Calculated properties

Compound & Space group & Method & Result \\
\hline
SmCoGe (samarium cobalt germanide) & Pnma & DFT (PBE) & volume of the conventional unit cell 218.2 Å³; number of formula units Z 4 \\
LaNbO4 & P-4m2 & SevenNet-l3i5 (machine-learned potential) & unit cell volume 77.40 Å³; number of formula units Z 1 \\